Calculations on PbMgLi₂ (space group P6₃/mmc) with r²SCAN yield a unit cell volume (8 atoms) of 178.9 Å³. With PBEsol, we obtain for NiCoRu₂Si₈ (space group R3̄m) a unit-cell volume (hexagonal axes, 36 atoms) of 500.6 Å³. With PBEsol, we obtain for Zn₃Fe₃NbZr₅ (space group Cmm2) a cell volume of 392.3 Å³ and a number of atoms in the cell of 24. Calculations on AlAg₂Li (space group Fm3̄m) with PET-OMat-S (machine-learned potential) yield a volume of the conventional unit cell (Z = 4) of 254.5 Å³. Calculations on ZrPb₂GeO₆ (space group Amm2) with revPBE yield a volume of the unit cell (20 atoms) of 289.3 Å³. Calculations on GaLa₅Se₄ (space group I4/m) with r²SCAN yield a unit cell volume of 584.4 Å³ and a number of formula units Z of 2. With MACE-MPA-0 (machine-learned potential), we obtain for CaSrGe₂ (space group Amm2) a unit cell volume of 217.7 Å³, a number of formula units Z of 2 and a volume per atom of 27.21 Å³. Calculations on Sc2InN3 (space group I4/mmm) with PBE yield a volume of the unit cell of 144.1 Å³, a number of atoms in the cell of 12 and a volume per atom of 12.01 Å³. With PET-MAD-S 1.6 (machine-learned potential), we obtain for Hg₄Te₂SSe (space group Cm) a unit-cell volume (16 atoms) of 505.5 Å³. With PBE, we obtain for LuYSi₂O₇ (space group C2) a cell volume of 288.8 Å³ and a number of atoms in the cell of 22. With PBEsol, we obtain for Pd2CuAl (space group Pmmm) (remark: doubtful: it relaxed to a cell whose proportions differ from the given one's by over 8%) a cell volume V of 53.64 Å³ and a number of atoms in the cell of 4. With PBEsol, we obtain for Nb₂CN (space group P4/nmm) a volume of the unit cell of 86.02 Å³ and a number of atoms in the cell of 8. Calculations on wolframite InTaO4 (space group P2/c) with HISS+SOC yield a conventional cell volume of 142.4 Å³ and a number of formula units Z of 2. Calculations on Ti₂NdBaO₆ (space group P4/mmm) with PBE yield a conventional cell volume of 125.4 Å³, a number of atoms in the cell of 10 and a volume per atom of 12.54 Å³. Calculations on MoNiN₂ (space group P6₃/mmc) with r²SCAN yield a volume of the conventional unit cell (Z = 2) of 75.44 Å³. Calculations on Al₂InAs₃ (space group I4̄m2) with PET-MAD-S 1.6 (machine-learned potential) yield a cell volume V of 295.6 Å³, a number of atoms in the cell of 12 and a volume per atom of 24.63 Å³. Calculations on NiNbHf₂Si₄ (space group Pm) with r²SCAN yield a cell volume of 125.8 Å³, a number of formula units Z of 1 and a volume per atom of 15.72 Å³. Calculations on CuYCa₂S₄ (space group Pnma) with r²SCAN yield a volume of the unit cell (Z = 4) of 719.7 Å³. With r2SCAN+rVV10, we obtain for PdCaH₂ (space group P4/mmm) a volume of the unit cell of 47.36 Å³, a number of formula units Z of 1 and a volume per atom of 11.84 Å³. Calculations on Al₃GaInScP₆ (space group P3) with r2SCAN-L yield a volume of the unit cell of 264.9 Å³ and a number of atoms in the cell of 12. With PBEsol, we obtain for Hg2TeS (space group P1) a volume of the conventional unit cell of 321.4 Å³ and a number of atoms in the cell of 12. Calculations on LiSrRhF6 (space group P312) with r²SCAN yield a volume of the unit cell of 124.5 Å³ and a number of atoms in the cell of 9. With MACE-MPA-0+D3(BJ) (machine-learned potential), we obtain for Bi₂Te₂O₇ (space group C2/m) a unit cell volume of 352.2 Å³, a number of formula units Z of 2 and a volume per atom of 16.01 Å³. With r²SCAN, we obtain for Pt₃Co₄Sb (space group R3̄m) a unit cell volume (hexagonal axes, Z = 3) of 338.4 Å³.